DFT results

BiCdO<sub>6</sub>Sb (space group P312) by r²SCAN+rVV10 => cell volume 119.6 Å³, number of atoms in the cell 9, volume per atom 13.29 Å³